Computed values

crystal, symmetry, theory, result
CdZnTe2, Pna2_1, PET-OMat-S (machine-learned potential), unit-cell volume 524.2 Å³; number of formula units Z 4; volume per atom 32.76 Å³
NbCrCN, P3m1, MACE-MPA-0 (machine-learned potential), cell volume 39.10 Å³; number of atoms in the cell 4; volume per atom 9.774 Å³
Ca2LaH7, P3m1, r²SCANh, unit-cell volume 125.3 Å³; number of atoms in the cell 10; volume per atom 12.53 Å³
rhombohedral KNbO3, R3m, DFT-PBEsol, "conventional cell volume (hexagonal axes, 15 atoms) 192.5 Å³"